DFT results

We ran PET-MAD-S 1.6 (machine-learned potential) on VTaO5 (space group Pm) and found that its volume of the conventional unit cell is 87.61 Å³ and its number of atoms in the cell is 7.

When PuLiRb2Br5 (space group Cmc21) is calculated with r2SCAN+U, the volume of the conventional unit cell is 1249 Å³, the number of formula units Z is 4 and the volume per atom is 34.70 Å³.

When Al4CoRu3La2 (space group P-4m2) is calculated with HSE12s, the volume of the conventional unit cell is 186.0 Å³ and the number of atoms in the cell is 10.

When Ti6Si2BC (space group C2/m) is calculated with PET-OMat-S (machine-learned potential), the volume of the conventional unit cell (20 atoms) is 278.2 Å³.

We ran r2SCAN+rVV10 on CdZrMg2 (space group R-3) and found that its volume of the conventional unit cell (hexagonal axes, 36 atoms) is 774.7 Å³.

We ran AM05 on Al4Ta2Zr (space group I4/mmm) and found that its volume of the conventional unit cell is 240.7 Å³, its number of atoms in the cell is 14 and its volume per atom is 17.19 Å³.

When Ga3Sr8N8 (space group C2/m) is calculated with DFT (r2SCAN), the volume of the conventional unit cell is 740.6 Å³, the number of formula units Z is 2 and the volume per atom is 19.49 Å³.

We ran DFT (PBEsol) on Ti2CoTe4 (space group C2/m) and found that its volume of the conventional unit cell is 297.2 Å³, its number of formula units Z is 2 and its volume per atom is 21.23 Å³.

When NiGd6Sb2 (space group P-62m) is calculated with DFT (PBE), the volume of the conventional unit cell is 250.4 Å³ and the number of formula units Z is 1.

When Co2Ca3O6 (space group R-3c) is calculated with DFT (r2SCAN), the volume of the conventional unit cell (hexagonal axes) is 738.3 Å³ and the number of atoms in the cell is 66.

When stannic oxide (SnO2) (space group C2/m) is calculated with TPSSh, the volume of the conventional unit cell is 257.5 Å³ and the number of atoms in the cell is 18.

When GaIn3Te2S2 (space group F222) is calculated with DFT (r2SCAN), the volume of the conventional unit cell (32 atoms) is 929.9 Å³.